First-principles data

ordered Sn₀.₂Ge₀.₁Si₀.₇ [Imm2, orthorhombic] was studied in PBEsol, where its lowest optical phonon frequency at Γ (imaginary shown as negative) equals 53.57 1/cm, its mean coefficient of linear thermal expansion at T = 300 K equals 2.515 ×10⁻⁶ K⁻¹, its average Grüneisen parameter at 300 K equals 0.374, its Cp (300 K) equals 21.36 J/(mol K) and its S(298.15 K) equals 26.47 J/(mol K).
Within r2SCAN+rVV10, ordered CdTe₀.₅Se₀.₂₅S₀.₂₅ [I4̄2m, tetragonal] is found to have an isochoric heat capacity CV at T = 50 K of 23.2 J/(mol K), an isochoric heat capacity CV at T = 100 K of 37.4 J/(mol K), an isochoric heat capacity CV at T = 200 K of 46.0 J/(mol K), an isochoric heat capacity CV at T = 298 K of 48.0 J/(mol K), an isochoric heat capacity CV at T = 600 K of 49.4 J/(mol K) and an isochoric heat capacity CV at T = 1000 K of 49.8 J/(mol K).
Ti₃Os₂Zn [P4/mmm, tetragonal] (element: Ti) was studied in a learned potential, harmonic, on a structure that the potential relaxed and DFT didn't, where its ω_upper/ω_lower of the lowest phonon gap (MLIP, 1 if none) equals 1.15, its zero-point vibrational energy (ZPVE) from a machine-learning interatomic potential equals 38.2 meV/atom, its vibrational entropy at 298 K from a machine-learning potential equals 169.8 J/(mol K), its Ti phonon band center (MLIP) equals 259 1/cm and its √⟨u²⟩ per Cartesian direction for Ti at T = 298 K (machine-learned force field) equals 0.060 Å.
Within r2SCAN+rVV10, Sr₃Y₃MgS₈ [R3̄m, rhombohedral] is found to have an E_above_hull of 54 meV/atom, a cohesion energy of 5.33 eV per atom, a DOS at EF of 0.20 per eV per atom, a bare electronic specific heat coefficient γ of 7.2 mJ/(mol K²) and a mass density of 3.65 g cm⁻³.